crystal  symmetry  system  functional  average C_abs/V of a small sphere in water (λ = 400–700 nm) [μm² per μm³]  average C_abs/V of a small sphere in water (λ = 700–1350 nm) [μm² per μm³]  mean imaginary relative permittivity ε″ due to interband transitions in the 800–2500 nm range
hexagonal Pd5La  P6/mmm, no. 191  wavelength: 633, thickness: 10  PBEsol  14.9  4.3  34.8